PET-MAD-S 1.6 (machine-learned potential) predicts that Zn4Mg2S5N (Cm) (middle pair) has an E(pair) − E(isolated defects) of 0.197 eV.